Formula  Symmetry  Case  Theory  Remark  Result  measured
K5Na3S4  P-43m, no. 215  -  DFT (PBEsol)  doubtful  hole effective mass (harmonic mean over directions) 4.277 mₑ  -
HfNiGe  F-43m, no. 216  -2.4% biaxial strain parallel to (001)  r2SCAN meta-GGA  -  hole effective mass (harmonic mean over directions) 0.474 mₑ; energy relative to the unstrained structure 19.38 meV atom⁻¹; average of the two in-plane principal stresses (tension taken as positive) -7.976 GPa  -
ZnTe  F-43m  -1.5% biaxial strain in the (110) plane  PBEsol+D3(BJ)  -  hole effective mass (harmonic mean over directions) 0.204 mₑ; energy relative to the unstrained structure 3.970 meV atom⁻¹; average of the two in-plane principal stresses (tension taken as positive) -1.571 GPa  unstrained ZnTe (zincblende, F-43m): hole mass 0.65 m_e
hexagonal Li3P  P6_3/mmc, no. 194  -  TASK  -  hole effective mass (harmonic mean over directions) 0.755 mₑ  -
NaNCO  R3m, no. 160  +1% biaxial strain parallel to (0001)  mBJ  -  hole effective mass (harmonic mean over directions) 3.229 mₑ  -
BaSrHf2O6  Amm2, no. 38  +2% biaxial strain parallel to (001)  DFT-LDA  doubtful  hole effective mass (harmonic mean over directions) 1.219 mₑ; energy relative to the unstrained structure 11.42 meV atom⁻¹  -
zinc-blende AlAs  F-43m  +1.6% biaxial strain in the (111) plane, other dimensions held  DFT (PBE)  -  hole effective mass (harmonic mean over directions) 0.224 mₑ  -
PbFCl-type SrFI  -  -  rev-vdW-DF2  doubtful  hole effective mass (harmonic mean over directions) 0.894 mₑ  -
zinc-blende CdS  F-43m, no. 216  -0.75% biaxial strain parallel to (111)  GLLB-SC  -  hole effective mass (harmonic mean over directions) 0.380 mₑ  unstrained CdS (P63mc): hole mass 0.8 m_e (300 K)
ScInN2  R-3m, no. 166  -  DFT (PBEsol)  -  hole effective mass (harmonic mean over directions) 0.403 mₑ; GH 121.1 GPa; Young's modulus E in the Hill approximation 301.3 GPa; elastic modulus C11 382.0 GPa; elastic modulus C12 112.3 GPa  -
stishovite (SiO2)  -  -  GLLB-SC  -  hole effective mass (harmonic mean over directions) 1.275 mₑ  -
CuAu-I GaAlAs2  -  uniaxial [001] strain of +1.6%  r2SCAN meta-GGA  -  hole effective mass (harmonic mean over directions) 0.188 mₑ; energy relative to the unstrained structure 1.386 meV atom⁻¹; σ (uniaxial, tension positive) 1.316 GPa  -
Al3BN4  Cm, no. 8  -  GLLB-SC  -  hole effective mass (harmonic mean over directions) 0.829 mₑ  -
SrAlSnH  P3m1  -  DFT (PBEsol)  -  hole effective mass (harmonic mean over directions) 0.860 mₑ; GH 33.66 GPa; Young's modulus E in the Hill approximation 80.59 GPa; elastic modulus C11 119.4 GPa; elastic modulus C12 33.29 GPa  -
YGaN2  P3m1, no. 156  -1% biaxial strain parallel to (0001)  GLLB-SC  doubtful  hole effective mass (harmonic mean over directions) 3.019 mₑ  -
BP  P-6m2, no. 187  -  LDA (VWN)  doubtful  hole effective mass (harmonic mean over directions) 0.301 mₑ  -
Na3AgO  Pm-3m, no. 221  -  r2SCAN meta-GGA  -  hole effective mass (harmonic mean over directions) 0.331 mₑ  -
Mg4Cd3O7  C2/m, no. 12  -  DFT (PBEsol)  -  hole effective mass (harmonic mean over directions) 1.196 mₑ  -
Li2AgAlN2  Pmn2_1, no. 31  -  SCAN  -  hole effective mass (harmonic mean over directions) 1.768 mₑ  -
zinc-blende ZnS  F-43m  +3% uniaxial strain along [001]  DFT (PBEsol)  -  hole effective mass (harmonic mean over directions) 0.360 mₑ; energy relative to the unstrained structure 3.096 meV atom⁻¹; σ (uniaxial, tension positive) 1.858 GPa  unstrained ZnS (zincblende, F-43m): hole mass 0.59 m_e (300 K)
SrSnO3  P4/mbm, no. 127  -2.25% biaxial strain parallel to (001)  DFT (PBE)  -  hole effective mass (harmonic mean over directions) 0.996 mₑ; average of the two in-plane principal stresses (tension taken as positive) -5.938 GPa  -
ScInAl2N4  Pm, no. 6  -  DFT (PBEsol)  doubtful  hole effective mass (harmonic mean over directions) 2.551 mₑ  -
TlBiTeSe  C2/m  -  rev-vdW-DF2  -  hole effective mass (harmonic mean over directions) 0.137 mₑ; ΔE_mix vs. R-3m TlBiSe2 and R-3m TlBiTe2 5.322 meV atom⁻¹  -
Cu2GaAlO4  P-3m1  -  WC  doubtful  hole effective mass (harmonic mean over directions) 3.186 mₑ  -